[r²SCAN] Mo2InGaO8 in Imm2: average distance between In and its 6 nearest neighbours = 2.141 Å